First-principles data

1. cubic Al2CuRh in No. 225: r2SCAN phonon-limited resistivity at 300 K 10.8 μΩ cm
2. monoclinic BiAc2LiO6 in No. 14: r2SCAN net moment 0.00 μB/atom
3. orthorhombic Bi2InLiCs2 in No. 72: r2SCAN+rVV10 density 5.85 g/cm³, cohesive energy 2.40 eV/atom
4. hexagonal BeSc3Si5 in No. 189: r2SCAN density 3.28 g/cm³, cohesive energy 4.86 eV/atom, states at Fermi level 0.43 per eV per atom
5. FeAs2 in Pnnm, +1.5% uniaxial strain along [100]: PET-MAD-S 1.6 (machine-learned potential) energy relative to the unstrained cell 2.686 meV/atom, uniaxial stress, positive in tension 3.938 GPa
6. rhombohedral PdRaF6 in No. 148, temperature: 300: Boltzmann equation in r2SCAN mean lattice thermal conductivity at 300 K by the Boltzmann equation in r2SCAN 2.41 W/(m K)
7. antifluorite dipotassium oxide: r2SCAN+U energy of formation -1.22 eV/atom; vs measured: formation enthalpy -1.25 eV/atom (cubic)
8. tetragonal Al2PN in No. 115: PBEsol longitudinal speed of sound in a polycrystal 8.563 km/s, transverse speed of sound in a polycrystal 4.632 km/s, elastic Debye temperature 627.5 K
9. tetragonal NbZr2HfN4 in No. 119: r2SCAN bulk modulus 280 GPa
10. CsInSBr2 in P21/c: r2SCAN+rVV10 calculated band gap 2.99 eV
11. trigonal Cd2HgS2Se (11-20) surface in No. 156, 6.3 Å film: PBEsol calculated band gap 1.32 eV
12. K2VAsO5 in Pmc21: r2SCAN density 3.15 g/cm³, cohesive energy 4.77 eV/atom
13. cubic ZnO (zinc(II) oxide) in No. 216, -2% uniaxial strain along [001]: PBE0@PBE calculated band gap 3.14 eV; vs measured: unstrained ZnO (zinc blende, F-43m): band gap 3.27 eV
14. tetragonal NbTaTi in No. 129: r2SCAN volume 17.9 Å³/atom
15. cubic Al3Rh in No. 221: optB88-vdW density of states within about 0.2 eV of the Fermi level 0.334 states/eV per atom
16. tetragonal Ti2ZrSb in No. 131: r2SCAN energy of formation -0.41 eV/atom
17. hexagonal LiGeF3 in No. 186: PBE energy of formation -2.44 eV/atom
18. GaSb (gallium antimonide), -3% uniaxial strain along [001]: PBE calculated band gap 0.00 eV; vs measured: unstrained GaSb (sphalerite, F-43m): band gap 0.72 eV
19. tetragonal Ac2O2Te in No. 139: r2SCAN energy of formation -3.28 eV/atom
20. tetragonal BiOBr in P4/nmm: G0W0 from r2SCAN calculated excess of the least direct gap over the band gap by G0W0, before the exciton 0.40 eV
21. Li3Cu2S3 in R-3m: r2SCAN+rVV10 volume 14.9 Å³/atom
22. Hg2PtBr6 in P-1: r2SCAN+rVV10 net moment 0.00 μB/atom
23. orthorhombic AgNa2Sb in No. 63: r2SCAN density 4.36 g/cm³, energy above competing phases -35 meV/atom, cohesive energy 2.34 eV/atom
24. tetragonal Mn2CsF6 in No. 119: r2SCAN+U density 4.15 g/cm³, energy above competing phases 88 meV/atom